DFT results

Pd3TeS4Se (space group R3) / optB88-vdW / unit cell volume (hexagonal axes, 27 atoms): 535.4 Å³